Computed values

crystal  symmetry  theory  result
wolframite-type scandium niobate  #13  DFT (r2SCAN)  volume of the conventional unit cell (Z = 2) 140.2 Å³; volume per atom 11.69 Å³
Ga2Pt3Sr  #191  DFT (r2SCAN)  volume of the conventional unit cell 110.2 Å³; number of atoms in the cell 6; volume per atom 18.37 Å³
InZnMg  #189  DFT (LDA)  volume of the conventional unit cell (Z = 3) 170.3 Å³; volume per atom 18.92 Å³
In5Au3Co3Pd  #156  hybrid DFT (HSE06)  volume of the conventional unit cell (Z = 1) 238.8 Å³
GaTlF6  #148  DFT (r2SCAN)  volume of the conventional unit cell (hexagonal axes, Z = 3) 319.7 Å³
CrBiBPTe6  #4  r2SCAN+rVV10  volume of the conventional unit cell 2183 Å³; number of atoms in the cell 80; volume per atom 27.29 Å³
ordered In0.5Al0.5F3  #148  DFT (r2SCAN)  volume of the conventional unit cell (hexagonal axes) 300.0 Å³; number of atoms in the cell 24
ordered Mo0.5W0.5Te2  #187  rev-vdW-DF2  volume of the conventional unit cell (6 atoms) 152.4 Å³; volume per atom 25.40 Å³
RuIr2AgCu4  R-3m  SevenNet-0 (machine-learned potential)  volume of the conventional unit cell (hexagonal axes, Z = 3) 324.7 Å³; volume per atom 13.53 Å³
WTa  #65  DFT (PBEsol)  volume of the conventional unit cell 65.99 Å³; number of formula units Z 2; volume per atom 16.50 Å³
fluorite-type PtSn2  Fm-3m  hybrid DFT (HSE06)  volume of the conventional unit cell (12 atoms) 270.3 Å³
In2AlSb3  P-3m1  MACE-MPA-0 (machine-learned potential)  volume of the conventional unit cell 162.7 Å³; number of formula units Z 1; volume per atom 27.11 Å³
Ag3Na2F4Br  #8  DFT (r2SCAN)  volume of the conventional unit cell (Z = 2) 323.3 Å³
Sn4SeTe7  Cm  r2SCAN+rVV10  volume of the conventional unit cell 777.8 Å³; number of atoms in the cell 24
Ga5As2Sb3  #119  hybrid DFT (HSE06)  volume of the conventional unit cell 527.7 Å³; number of formula units Z 2
GaAlHgSe2  #12  DFT (r2SCAN)  volume of the conventional unit cell 557.9 Å³; number of atoms in the cell 20
Al5CrTi6  #10  DFT (PBEsol)  volume of the conventional unit cell 184.8 Å³; number of atoms in the cell 12
LuSc3GaN5  R3m  DFT (r2SCAN)  volume of the conventional unit cell (hexagonal axes, Z = 3) 340.7 Å³; volume per atom 11.36 Å³
B1 lanthanum monosulfide  -  MS2  volume of the conventional unit cell 200.4 Å³; number of formula units Z 4
CuFeTi2  #123  HISS  volume of the conventional unit cell 53.58 Å³; number of formula units Z 1
Ga5N2Sb3  #5  DFT (PBEsol)  volume of the conventional unit cell (Z = 2) 398.1 Å³
V2GdRb3O8  #164  DFT (r2SCAN)  volume of the conventional unit cell 248.2 Å³; number of atoms in the cell 14
AgNaS  #129  PET-OMAD-S (machine-learned potential)  volume of the conventional unit cell 115.0 Å³; number of atoms in the cell 6
Hf2Ni3Cu4  C2/m  DFT (r2SCAN)  volume of the conventional unit cell 234.2 Å³; number of atoms in the cell 18; volume per atom 13.01 Å³